DFT results

KB3H8 (potassium octahydrotriborate) (Cmcm); r2SCAN (remark: has imaginary modes); frequency of the most unstable phonon mode -26 cm^-1; largest phonon frequency in the Brillouin zone 2572 cm^-1; maximum ω_LO(Γ) 2571 cm^-1
Y2Hf2O5S2 (I4/mmm); r2SCAN (remark: has imaginary modes); frequency of the most unstable phonon mode -36 cm^-1; largest phonon frequency in the Brillouin zone 957 cm^-1; maximum ω_LO(Γ) 957 cm^-1
AgAuS (P21/m); r2SCAN+rVV10 (remark: has imaginary modes); frequency of the most unstable phonon mode -10 cm^-1; largest phonon frequency in the Brillouin zone 337 cm^-1; maximum ω_LO(Γ) 323 cm^-1
Sc2Zr2O7 (C2/m); r2SCAN (remark: has imaginary modes); frequency of the most unstable phonon mode -51 cm^-1; largest phonon frequency in the Brillouin zone 986 cm^-1; maximum ω_LO(Γ) 986 cm^-1
cubic perovskite thallium manganese chloride (Pm-3m); r2SCAN+U+rVV10 (remark: has imaginary modes); frequency of the most unstable phonon mode -49 cm^-1; largest phonon frequency in the Brillouin zone 317 cm^-1; maximum ω_LO(Γ) 304 cm^-1
Sr2InTeS5 (Cmc21); r2SCAN+rVV10 (remark: has imaginary modes); frequency of the most unstable phonon mode -102 cm^-1; largest phonon frequency in the Brillouin zone 347 cm^-1
Sr2ScO3Cl (P4/nmm); r2SCAN (remark: has imaginary modes); frequency of the most unstable phonon mode -61 cm^-1; largest phonon frequency in the Brillouin zone 719 cm^-1; maximum ω_LO(Γ) 716 cm^-1
Sr3CuTa2O9 (C2/m); r2SCAN (remark: has imaginary modes); frequency of the most unstable phonon mode -127 cm^-1; largest phonon frequency in the Brillouin zone 879 cm^-1; maximum ω_LO(Γ) 874 cm^-1
LaF3 (lanthanum fluoride) (Pmmn); r2SCAN (remark: has imaginary modes); frequency of the most unstable phonon mode -116 cm^-1; largest phonon frequency in the Brillouin zone 483 cm^-1; maximum ω_LO(Γ) 477 cm^-1
AgBiTe2 (silver bismuth telluride) (R-3m); r2SCAN+rVV10 (remark: has imaginary modes); frequency of the most unstable phonon mode -30 cm^-1